Calculated properties

Crystal & Symmetry & Theory & Result \\
\hline
MgCdTe2 (magnesium cadmium telluride) & P3m1, No. 156 & PET-OMat-S (machine-learned potential) & cell volume V (4 atoms) 141.7 Å³ \\
NbW4C5 (niobium tungsten carbide) & P-6m2, No. 187 & MACE-MPA-0 (machine-learned potential) & cell volume V 105.0 Å³; number of formula units Z 1 \\
Ca4CoHf5Ti5TaO28 & P1, No. 1 & r2SCAN+rVV10 & cell volume V 505.1 Å³; number of formula units Z 1 \\
BiTa3O9 (bismuth tantalum oxide) & P21/m, No. 11 & HSE06 hybrid DFT & cell volume V (26 atoms) 337.5 Å³ \\